Simulation summary

When kesterite-type Cu2ZnSnS4 is calculated with r2SCAN meta-GGA, the specific heat capacity at 300 K is 0.419 J/(g K).